[DFT-r2SCAN] titanium oxide (Ti2O) (Pnnm, no. 58): cell volume = 72.24 Å³, number of atoms in the cell = 6
[DFT-PBEsol] hafnium zirconium molybdenum nitride (HfZr2MoN4) (Pmmm, no. 47): unit-cell volume (Z = 1) = 89.70 Å³
[PET-MAD-S 1.6+D3(BJ) (machine-learned potential)] TeO3 (P6322, no. 182): unit cell volume = 87.82 Å³, number of atoms in the cell = 8
[DFT-PBEsol] ruthenium nickel germanide (RuNiGe) (P4/nmm, no. 129): unit cell volume = 77.01 Å³, number of atoms in the cell = 6
[DFT-HSE06] hexagonal Y2O3 (P-3m1, no. 164): volume of the conventional unit cell = 67.25 Å³, number of atoms in the cell = 5
[DFT-PBEsol] cubic AlN (F-43m, no. 216): conventional cell volume (8 atoms) = 83.83 Å³
[DFT-r2SCAN] rutile-type MnF2: cell volume V = 78.06 Å³, number of formula units Z = 2
[DFT-r2SCAN] lithium strontium phosphide (Li4SrP3) (P4/mmm, no. 123): cell volume V (Z = 1) = 143.8 Å³
[DFT-PBEsol] Co3Ni3Cd2N2 (P4mm): unit cell volume (10 atoms) = 108.9 Å³, volume per atom = 10.89 Å³
[DFT-r2SCAN] YGa3Ge (C2/m): volume of the unit cell (40 atoms) = 784.8 Å³
[r2SCAN+U] Na14Cu7Ti5Sn2O28 (C2/m, no. 12): cell volume (112 atoms) = 1214 Å³
[DFT-r2SCAN] magnesium platinum silicide (Mg2Pt3Si) (R-3m, no. 166): unit cell volume (hexagonal axes) = 288.4 Å³, number of formula units Z = 3
[AM05] potassium niobium fluoride (KNbF6) (Fm-3m, no. 225): unit cell volume (Z = 4) = 766.5 Å³
[HSE06+D3(BJ)] C10H4As2S2 (P21/c, no. 14): conventional cell volume = 435.7 Å³, number of formula units Z = 2
[PET-OMAD-S (machine-learned potential)] intermetallic Nb2Zn (P4/nmm, no. 129): cell volume = 99.71 Å³, number of atoms in the cell = 6
[SevenNet-0 (machine-learned potential)] intermetallic ScTiCo4 (F-43m, no. 216): volume of the conventional unit cell (24 atoms) = 307.4 Å³, volume per atom = 12.81 Å³
[TM] SrCu2GeS4 (I-42m, no. 121): unit cell volume (Z = 2) = 315.6 Å³
[DFT (LDA)] In4P3As (R3m, no. 160): unit-cell volume (hexagonal axes, 24 atoms) = 613.5 Å³
[PET-OMat-S (machine-learned potential)] intermetallic Mn2Pt3Al (P4mm, no. 99): volume of the unit cell = 91.03 Å³, number of formula units Z = 1, volume per atom = 15.17 Å³
[PET-OMAD-S (machine-learned potential)] cesium aluminum telluride (CsAlTe2) (C2/c, no. 15): cell volume = 631.1 Å³, number of atoms in the cell = 16, volume per atom = 39.44 Å³
[r2SCAN+D4] gallium sulfide (GaS) (R3m, no. 160): unit cell volume (hexagonal axes) = 259.1 Å³, number of atoms in the cell = 12, volume per atom = 21.59 Å³
[DFT-PBEsol] gallium aluminum arsenide (Ga2AlAs3) (P63mc, no. 186): unit cell volume = 273.4 Å³, number of atoms in the cell = 12, volume per atom = 22.78 Å³
[DFT-r2SCAN] lanthanum magnesium copper germanide (LaMgCuGe2) (I-4m2, no. 119): unit cell volume = 200.4 Å³, number of formula units Z = 2
[r2SCAN+rVV10] indium zirconium niobium sulfide (In2ZrNb2S6) (R32, no. 155): cell volume V (hexagonal axes, Z = 3) = 739.9 Å³